r2SCAN shifted to the HSE06 gap predicts that tetragonal O4PtTi in I41md has a refractive index at 589 nm (across c) of 2.75 and a refractive index at 589 nm (along c) of 2.96.

r2SCAN+rVV10 shifted to the HSE06 gap gives monoclinic Ca2Cl8NaSb in P2/m a refractive index at 589 nm (at 34° from a) of 1.91, a refractive index at 589 nm (at 35° from c) of 1.92 and a refractive index at 589 nm (along b) of 1.94.

r2SCAN shifted to the HSE06 gap + spin-orbit coupling gives Na4US5 in I4/m a refractive index at 589 nm (across c) of 2.64 and a refractive index at 589 nm (along c) of 3.58.

r2SCAN+U shifted to the HSE06 gap gives triclinic MnO8P2Yb in P-1 a refractive index at 589 nm (at 41° from a) of 1.72, a refractive index at 589 nm (at 27° from c) of 1.82 and a refractive index at 589 nm (at 24° from b) of 1.90.